Calculated properties

W₂FeYO₈ (P1̄); r2SCAN+U; vibrational free energy (50 K): 68 meV/atom; vibrational free energy (100 K): 66 meV/atom; vibrational free energy (200 K): 56 meV/atom; vibrational free energy (298 K): 39 meV/atom; vibrational free energy (600 K): -49 meV/atom; vibrational free energy (1000 K): -221 meV/atom